At the r2SCAN+rVV10 level, LaAgSeS (space group R-3m, no. 166) (remark: elastically unstable) shows an elastic tensor component C11 of 92.4 GPa, an elastic tensor component C12 of 54.3 GPa, an elastic tensor component C13 of 46.8 GPa, an elastic tensor component C33 of 82.9 GPa, an elastic tensor component C44 of -6.3 GPa and an elastic tensor component C14 of -1.6 GPa.
According to DFT-r2SCAN, the (001) surface plane of LaPtAl (space group Pnma, no. 62) (Al termination above Pt) has a direction-averaged surface stress (tensile positive) of 1.8 N/m.
At the r2SCAN with HSE06 band edges level, In vacancy in Cu2In2SeS3 (space group C2) (remark: further charges may be stable) shows an unpaired-spin count for q = 0 of 1, an unpaired-spin count for q = -1 of 0.00 and an unpaired-spin count for q = -3 of 0.00.
At the r2SCAN+rVV10 level, RbZnPS4 (space group P2_1/m, no. 11) shows a Rb 4p orbital occupancy per atom of 6.0, a band center ε_4p − E_VBM of occupied Rb states of -10.65 eV, a Zn 3d orbital occupancy per atom of 10, a band center ε_3d − E_VBM of occupied Zn states of -6.43 eV, a P 3p orbital occupancy per atom of 2.8 and a S 3p orbital occupancy per atom of 4.8.
At the r2SCAN+rVV10 level, K4Cr4Te7Se (space group R3m, no. 160) shows a V/N of 28 Å3/atom.
At the DFT-r2SCAN level, SrAu3Zn (space group I4mm, no. 107) shows a density of states at the Fermi energy of 0.38 per eV per atom.
According to DFT-HSE06, a tetragonal ZnSiAs2(100)/cubic Ge(100) stack, coincidence cell 3 (remark: this method missed its lab check) has a VBO (film − the substrate) of -0.38 eV and a CBO (film − the substrate) of 0.60 eV.
According to DFT-r2SCAN, SrPt4As6 (space group C2/c, no. 15) has a ratio of bulk to shear moduli (K/G) of 2.09, a longitudinal speed of sound of 4.55 km/s, a sound velocity vT (shear mode) of 2.46 km/s, an average elastic wave velocity vm of 2.75 km/s, a Debye temperature θD of 302 K and a minimum phonon thermal conductivity of 0.72 W/m·K.
At the r2SCAN+U level, K4ZnMnV4O14 (space group P-4, no. 81) shows a calculated minimum vertical gap between the valence and conduction bands of 2.46 eV.
At the r2SCAN+rVV10 level, NbP (niobium phosphide) (space group P6_3/mmc, no. 194) shows a density ρ of 6.40 g/cm^3, an energy of cohesion of 5.91 eV per atom and a DOS at the Fermi level of 0.633 per eV per atom. Experimentally, NbP (I41md) has a density of 6.504 g/cm³ (X-ray).
According to r2SCAN+rVV10, USI3 (space group Imma, no. 74) has an electric field gradient Vzz at S of 1.77 ×10²¹ V/m², a sulfur electric field gradient (EFG) asymmetry parameter of 0.46, a S NQCC (absolute value) of 2.97 MHz and a highest-frequency S NQR line of 1.54 MHz.
At the DFT-r2SCAN level, Cd2SnO4 (cadmium stannate) (space group Pbam, no. 55) shows an E_hull of 0.0 meV per atom, an energy of cohesion of 3.94 eV per atom, a density ρ of 7.62 g/cm^3 and a formation energy per atom including spin-orbit coupling of -1.544 eV per atom.
According to MACE-MPA-0 (machine-learned potential), Rb5Li3O4 (space group P-43m) (remark: doubtful: the cell and its end members may not have kept one structure) has a mixing energy relative to Li2O and Rb2O in the Fm-3m structure of 384.8 meV per atom.
At the DFT-r2SCAN level, N on P's site next to Sn on In's site in zinc-blende InP (space group F-43m) shows a lowest energy found relative to the nearest-neighbour configuration for defects 4.9 Å apart in charge state +1 of -0.16 eV.
According to r2SCAN+rVV10 shifted to the HSE06 gap, C12H12FeN10O2 (space group P2_1/c, no. 14) has a static index of refraction (electronic only) of 1.90, an electronic part of the relative permittivity (εel) of 3.60, a real part of the complex refractive index at 589 nm of 1.98, a Δn(λ → ∞) of 0.567, an optical birefringence at 589 nm of 0.687 and an Abbe number Vd of 10.
According to r2SCAN+SOC, Zr3Mo3N4 (space group R32, no. 155) has a density of states within about 0.2 eV of the Fermi energy of 0.495 states/eV per atom.